copper tin telluride (Cu2SnTe3) in No. 9 by r2SCAN -> unit cell volume 689.3 Å³, number of atoms in the cell 24
C12H18Br2 in P21/c by r2SCAN+rVV10 -> unit cell volume (64 atoms) 576.6 Å³, volume per atom 9.010 Å³
iron iridium bromide (Fe2IrBr8) in No. 8 by r2SCAN+U+rVV10 -> cell volume (22 atoms) 637.6 Å³
Co-Pd compound Co3Pd in No. 44 by SevenNet-l3i5 (machine-learned potential) -> unit cell volume (Z = 2) 98.45 Å³
CuMnPO5 in No. 2 by r2SCAN -> unit cell volume (16 atoms) 177.0 Å³
B3 aluminium phosphide by r2SCAN -> conventional cell volume 164.4 Å³, number of atoms in the cell 8
CsBiS2 in R-3m by PBEsol -> unit cell volume (hexagonal axes, Z = 3) 355.7 Å³
HfPd5Al in P4/mmm by PBEsol -> unit cell volume (7 atoms) 109.4 Å³
WMo2Si6 in C222 by LDA -> volume of the unit cell 236.4 Å³, number of atoms in the cell 18
ordered SrCd0.5Zn1.5P2 in No. 6 by r2SCAN -> volume of the conventional unit cell (10 atoms) 214.0 Å³, volume per atom 21.40 Å³
Nb-V-Au compound NbV2Au3 in No. 123 by rVV10 -> unit cell volume 100.1 Å³, number of atoms in the cell 6
Ru-Cu-Al compound Ru3Cu2Al5 in No. 123 by HSE06 -> volume of the unit cell 132.5 Å³, number of formula units Z 1
Ca-Zn compound Ca3Zn in No. 62 by r2SCAN -> volume of the conventional unit cell (Z = 4) 550.5 Å³, volume per atom 34.41 Å³
barium aluminum tin oxide (BaAl2SnO6) in No. 155 by PBE+U -> cell volume (hexagonal axes) 341.1 Å³, number of formula units Z 3, volume per atom 11.37 Å³
Cu-Nb compound CuNb in No. 221 by PBEsol -> unit cell volume (Z = 1) 29.45 Å³
RbCdIrI4Cl2 in No. 5 by HSE06 -> cell volume V 687.3 Å³, number of atoms in the cell 18
NaOH in P4/nmm by rev-vdW-DF2 -> unit cell volume 66.18 Å³, number of atoms in the cell 6
lanthanum carbide (LaC) in No. 139 by optPBE-vdW -> unit cell volume 81.59 Å³, number of formula units Z 2
Y2VO4(AsO4) in No. 119 by r2SCAN -> volume of the conventional unit cell (24 atoms) 317.0 Å³, volume per atom 13.21 Å³
AgCu2Al4 in Cmmm by PBEsol -> volume of the conventional unit cell 211.3 Å³, number of atoms in the cell 14
RbHI2 in I4/mcm by SevenNet-0 (machine-learned potential) -> unit cell volume 695.4 Å³, number of atoms in the cell 16, volume per atom 43.46 Å³
Ta2CO in No. 156 by HSE03 -> cell volume 54.12 Å³, number of atoms in the cell 4, volume per atom 13.53 Å³
Sr-Ag-Al compound Sr2AgAl in No. 123 by MACE-MPA-0 (machine-learned potential) -> volume of the conventional unit cell 123.3 Å³, number of atoms in the cell 4, volume per atom 30.83 Å³
marcasite-type RuAs2 in Pnnm by PBE -> unit-cell volume (6 atoms) 103.0 Å³